First-principles data

Calculations on La3Pd9PtB2 (P-3m1, no. 164) with r2SCAN yield a total DOS at the Fermi energy calculated with SOC of 0.32 per eV per atom.